{"formula": "tetragonal lanthanum silver oxysulfide", "sg": "P4/nmm", "xc": "r2SCAN", "principal EFG component V_zz at the O site [×10²¹ V/m²]": 0.48, "η of the EFG at O": 0.00, "O quadrupolar coupling magnitude [MHz]": 0.296, "max. NQR freq. (O) [MHz]": 0.089, "principal EFG component V_zz at the S site [×10²¹ V/m²]": 3.35, "η of the EFG at S": 0.00}
{"formula": "Rb2UO2Cl4", "sg": "C2/m", "xc": "r2SCAN+rVV10", "principal EFG component V_zz at the Rb site [×10²¹ V/m²]": 1.82, "η of the EFG at Rb": 0.64, "Rb quadrupolar coupling magnitude [MHz]": 5.88, "max. NQR freq. (Rb) [MHz]": 3.13, "principal EFG component V_zz at the U site [×10²¹ V/m²]": 72.2, "η of the EFG at U": 0.16}
{"formula": "triclinic LaAg₂ZnF₈", "sg": "P1̄", "xc": "r2SCAN", "principal EFG component V_zz at the Zn site [×10²¹ V/m²]": -7.02, "η of the EFG at Zn": 0.87, "Zn quadrupolar coupling magnitude [MHz]": 20.7, "max. NQR freq. (Zn) [MHz]": 5.59}
{"formula": "triclinic BaCoRuO₅", "sg": "P1̄", "xc": "r2SCAN+U", "principal EFG component V_zz at the Ba site [×10²¹ V/m²]": -6.52, "η of the EFG at Ba": 0.60, "Ba quadrupolar coupling magnitude [MHz]": 37.2, "max. NQR freq. (Ba) [MHz]": 19.7, "principal EFG component V_zz at the Co site [×10²¹ V/m²]": -13.0, "η of the EFG at Co": 0.45}
{"formula": "hexagonal lanthanum phosphide", "sg": "P6₃/mmc", "xc": "r2SCAN+rVV10", "principal EFG component V_zz at the La site [×10²¹ V/m²]": -8.41, "η of the EFG at La": 0.00, "La quadrupolar coupling magnitude [MHz]": 41.9, "max. NQR freq. (La) [MHz]": 8.98, "principal EFG component V_zz at the P site [×10²¹ V/m²]": 0.94, "η of the EFG at P": 0.00}
{"formula": "tetragonal PdAl₄Si", "sg": "I4₁/amd", "xc": "r2SCAN", "principal EFG component V_zz at the Pd site [×10²¹ V/m²]": 0.46, "η of the EFG at Pd": 0.00, "Pd quadrupolar coupling magnitude [MHz]": 7.29, "max. NQR freq. (Pd) [MHz]": 2.19, "principal EFG component V_zz at the Al site [×10²¹ V/m²]": -2.40, "η of the EFG at Al": 0.64}
{"formula": "Ta9O21(AsO4)", "sg": "I-4", "xc": "r2SCAN", "principal EFG component V_zz at the As site [×10²¹ V/m²]": 5.10, "η of the EFG at As": 0.00, "As quadrupolar coupling magnitude [MHz]": 38.4, "max. NQR freq. (As) [MHz]": 19.2}
{"formula": "rhombohedral Mg₂Ni₃Si", "sg": "R3̄m", "xc": "r2SCAN", "principal EFG component V_zz at the Mg site [×10²¹ V/m²]": -0.51, "η of the EFG at Mg": 0.00, "Mg quadrupolar coupling magnitude [MHz]": 2.46, "max. NQR freq. (Mg) [MHz]": 0.737, "principal EFG component V_zz at the Ni site [×10²¹ V/m²]": -3.93, "η of the EFG at Ni": 0.98}
{"formula": "rhombohedral La₈AsSe₃S₄", "sg": "R3̄m", "xc": "r2SCAN+rVV10", "principal EFG component V_zz at the As site [×10²¹ V/m²]": -0.59, "η of the EFG at As": 0.00, "As quadrupolar coupling magnitude [MHz]": 4.47, "max. NQR freq. (As) [MHz]": 2.24, "principal EFG component V_zz at the Se site [×10²¹ V/m²]": -1.08, "η of the EFG at Se": 0.24}
{"formula": "hexagonal Co₅Zn", "sg": "P6̄2m", "xc": "r2SCAN", "principal EFG component V_zz at the Zn site [×10²¹ V/m²]": -0.33, "η of the EFG at Zn": 0.00, "Zn quadrupolar coupling magnitude [MHz]": 0.959, "max. NQR freq. (Zn) [MHz]": 0.288}
{"formula": "monoclinic La₈CoRhPt₂", "sg": "P2/m", "xc": "r2SCAN", "principal EFG component V_zz at the Co site [×10²¹ V/m²]": 5.26, "η of the EFG at Co": 0.87, "Co quadrupolar coupling magnitude [MHz]": 53.4, "max. NQR freq. (Co) [MHz]": 10.5, "principal EFG component V_zz at the Rh site [×10²¹ V/m²]": 11.2, "η of the EFG at Rh": 0.64}
{"formula": "trigonal LaY₂As₃", "sg": "P3̄m1", "xc": "r2SCAN+rVV10", "principal EFG component V_zz at the La site [×10²¹ V/m²]": -0.44, "η of the EFG at La": 0.00, "La quadrupolar coupling magnitude [MHz]": 2.17, "max. NQR freq. (La) [MHz]": 0.465, "principal EFG component V_zz at the Y site [×10²¹ V/m²]": 0.06, "η of the EFG at Y": 0.00}
{"formula": "triclinic V₃W(PO₄)₆", "sg": "P1", "xc": "r2SCAN+U", "principal EFG component V_zz at the W site [×10²¹ V/m²]": 3.43, "η of the EFG at W": 0.82}
{"formula": "tetragonal YRuPdSi₂", "sg": "I4̄m2", "xc": "r2SCAN", "principal EFG component V_zz at the Pd site [×10²¹ V/m²]": 1.31, "η of the EFG at Pd": 0.00, "Pd quadrupolar coupling magnitude [MHz]": 20.8, "max. NQR freq. (Pd) [MHz]": 6.25, "principal EFG component V_zz at the Si site [×10²¹ V/m²]": -1.63, "η of the EFG at Si": 0.09}
{"formula": "Ca2Ni4GaSn3", "sg": "P-4m2", "xc": "r2SCAN", "principal EFG component V_zz at the Ca site [×10²¹ V/m²]": 0.54, "η of the EFG at Ca": 0.21, "Ca quadrupolar coupling magnitude [MHz]": 0.537, "max. NQR freq. (Ca) [MHz]": 0.115, "principal EFG component V_zz at the Ga site [×10²¹ V/m²]": -1.90, "η of the EFG at Ga": 0.00}
{"formula": "Ba5B4O10F2", "sg": "C2/c", "xc": "r2SCAN", "principal EFG component V_zz at the F site [×10²¹ V/m²]": 0.48, "η of the EFG at F": 0.97}
{"formula": "orthorhombic dimolybdenum nitride", "sg": "Pbcn", "xc": "r2SCAN", "principal EFG component V_zz at the Mo site [×10²¹ V/m²]": -1.05, "η of the EFG at Mo": 0.23, "Mo quadrupolar coupling magnitude [MHz]": 0.557, "max. NQR freq. (Mo) [MHz]": 0.165, "principal EFG component V_zz at the N site [×10²¹ V/m²]": 0.70, "η of the EFG at N": 0.92}
{"formula": "trigonal ScCu₂P₂", "sg": "P3̄m1", "xc": "r2SCAN", "principal EFG component V_zz at the Sc site [×10²¹ V/m²]": 0.17, "η of the EFG at Sc": 0.00, "Sc quadrupolar coupling magnitude [MHz]": 0.880, "max. NQR freq. (Sc) [MHz]": 0.189, "principal EFG component V_zz at the Cu site [×10²¹ V/m²]": 1.06, "η of the EFG at Cu": 0.00}
{"formula": "orthorhombic Mg₂CoRuAs₂", "sg": "Ibam", "xc": "r2SCAN", "principal EFG component V_zz at the Mg site [×10²¹ V/m²]": -1.36, "η of the EFG at Mg": 0.11, "Mg quadrupolar coupling magnitude [MHz]": 6.55, "max. NQR freq. (Mg) [MHz]": 1.96, "principal EFG component V_zz at the Co site [×10²¹ V/m²]": -1.86, "η of the EFG at Co": 0.40}
{"formula": "Mg4In5Ga", "sg": "P-1", "xc": "r2SCAN", "principal EFG component V_zz at the Ga site [×10²¹ V/m²]": 3.07, "η of the EFG at Ga": 0.54, "Ga quadrupolar coupling magnitude [MHz]": 12.7, "max. NQR freq. (Ga) [MHz]": 6.65}
{"formula": "monoclinic Rb₃VO(CO₃)(O₂)₂", "sg": "Cm", "xc": "r2SCAN", "principal EFG component V_zz at the V site [×10²¹ V/m²]": 4.85, "η of the EFG at V": 0.52, "V quadrupolar coupling magnitude [MHz]": 6.10, "max. NQR freq. (V) [MHz]": 1.27, "principal EFG component V_zz at the C site [×10²¹ V/m²]": 2.84, "η of the EFG at C": 0.43}
{"formula": "orthorhombic BaRuOF₄", "sg": "Pbcm", "xc": "r2SCAN", "principal EFG component V_zz at the Ba site [×10²¹ V/m²]": -2.03, "η of the EFG at Ba": 0.99, "Ba quadrupolar coupling magnitude [MHz]": 11.6, "max. NQR freq. (Ba) [MHz]": 6.69, "principal EFG component V_zz at the Ru site [×10²¹ V/m²]": -10.8, "η of the EFG at Ru": 0.35}
{"formula": "KSr2PuBr8", "sg": "P2/m", "xc": "r2SCAN+U", "principal EFG component V_zz at the K site [×10²¹ V/m²]": -1.11, "η of the EFG at K": 1, "K quadrupolar coupling magnitude [MHz]": 1.62, "max. NQR freq. (K) [MHz]": 0.935, "principal EFG component V_zz at the Sr site [×10²¹ V/m²]": -2.17, "η of the EFG at Sr": 0.58}
{"formula": "tetragonal BiOAt", "sg": "P4/nmm", "xc": "r2SCAN+rVV10", "principal EFG component V_zz at the Bi site [×10²¹ V/m²]": -9.27, "η of the EFG at Bi": 0.00, "Bi quadrupolar coupling magnitude [MHz]": 94.6, "max. NQR freq. (Bi) [MHz]": 15.8, "principal EFG component V_zz at the O site [×10²¹ V/m²]": -1.49, "η of the EFG at O": 0.00}